First-principles data

compound	space group	system	theory	remark	result
Ba5Sb4 (barium antimonide)	Cmce	holes	r2SCAN with spin–orbit coupling	The undoped crystal's own electrons and holes change the coefficient by 10 μV/K or more up to 10¹⁹ per cm³ at 600 K and up to 10²⁰ at 900 K, and the second set's often at heavier doping and lower temperature too. Those values hang on the gap, and on giving electrons and holes the same relaxation time. r2SCAN usually makes a gap too narrow. HSE06 gives these bands a gap of 0.69 eV	highest power factor over relaxation time (300 K) 4.8 ×10¹⁰ W/(m K² s); highest power factor over relaxation time (600 K) 9.2 ×10¹⁰ W/(m K² s); highest power factor over relaxation time (900 K) 10 ×10¹⁰ W/(m K² s)
Mg-Co-Ni-Zn compound Mg2CoNi2Zn5	P4/mbm	-	r²SCAN	-	energy of formation -0.13 eV per atom